r2SCAN predicts that Ta2Tl in I4/mmm has a unit-cell volume (6 atoms) of 116.9 Å³. r2SCAN predicts that orthorhombic HfO4W in Cmmm, no. 65 has a unit-cell volume (Z = 2) of 143.0 Å³. r2SCAN gives cubic As3Pd in Im-3, no. 204 a unit cell volume (32 atoms) of 657.3 Å³. r²SCAN+rVV10 gives trigonal MoNbSSe3 in P3m1, no. 156 a unit cell volume of 249.4 Å³ and a number of formula units Z of 2.